r2SCAN gives WRu3 (#194) a superconducting transition temperature for μ* = 0.10 of 11 K and a superconducting transition temperature for μ* = 0.16 of 7.2 K. PBEsol + SOC predicts that YAgSb2 (#129) has a superconducting transition temperature for μ* = 0.10 of 0.12 K and a superconducting transition temperature for μ* = 0.16 of 0.00 K. r2SCAN gives Ca4PtZn3 (#25) a superconducting transition temperature for μ* = 0.10 of 0.46 K and a superconducting transition temperature for μ* = 0.16 of 0.00 K. r2SCAN gives PtB (P-3m1) a superconducting transition temperature for μ* = 0.10 of 0.00 K and a superconducting transition temperature for μ* = 0.16 of 0.00 K. r2SCAN predicts that SrCu2Sn2 (#12) has a superconducting transition temperature for μ* = 0.10 of 0.44 K and a superconducting transition temperature for μ* = 0.16 of 0.00 K. r2SCAN predicts that nickel monosilicide (#59) has a superconducting transition temperature for μ* = 0.10 of 0.00 K and a superconducting transition temperature for μ* = 0.16 of 0.00 K. r2SCAN gives full-Heusler ScPd2Sn a superconducting transition temperature for μ* = 0.10 of 3.5 K and a superconducting transition temperature for μ* = 0.16 of 2.0 K. r2SCAN predicts that LaRu2As2 (#139) has a superconducting transition temperature for μ* = 0.10 of 7.1 K and a superconducting transition temperature for μ* = 0.16 of 5.3 K. r2SCAN gives purple plague (gold dialuminide) a superconducting transition temperature for μ* = 0.10 of 0.32 K and a superconducting transition temperature for μ* = 0.16 of 0.00 K. r2SCAN gives TiNb3Ga2C2 (#156) a superconducting transition temperature for μ* = 0.10 of 0.30 K and a superconducting transition temperature for μ* = 0.16 of 0.00 K. r2SCAN predicts that Nb2BN (#63) has a superconducting transition temperature for μ* = 0.10 of 5.2 K and a superconducting transition temperature for μ* = 0.16 of 2.1 K. r2SCAN predicts that Ni2ZrSb (P63/mmc) has a superconducting transition temperature for μ* = 0.10 of 2.2 K and a superconducting transition temperature for μ* = 0.16 of 0.72 K. r2SCAN gives LuNi2Al3 (#191) a superconducting transition temperature for μ* = 0.10 of 0.00 K and a superconducting transition temperature for μ* = 0.16 of 0.00 K. PBEsol + SOC gives L21 ScNi2Sn a superconducting transition temperature for μ* = 0.10 of 1.4 K and a superconducting transition temperature for μ* = 0.16 of 0.41 K.